Simulation summary

DFT-r2SCAN run on Sr4TaP (space group No. 164) (remark: the magnetic order is undecided) finished: net spin moment = 0.11 μB/atom
DFT-r2SCAN run on Sr2PtGe2 (space group No. 12) finished: second-order elastic constant C11 = 77.7 GPa, second-order elastic constant C12 = 39.8 GPa, second-order elastic constant C13 = 34.8 GPa, second-order elastic constant C22 = 107 GPa, second-order elastic constant C23 = 44.6 GPa, second-order elastic constant C33 = 102 GPa
r2SCAN+rVV10 with HSE06 band edges run on P6/mmm VB2(10-11) on R3m InGaZnO4(11-20) (remark: this method failed a lab check: a barrier's change between two metals on one substrate) finished: barrier height ΦBn = -0.0148 eV, barrier height ΦBp = 3.00 eV
r2SCAN+U run on Mn3OF5 (space group No. 2) finished: volume magnetization μ0M = 0.42 T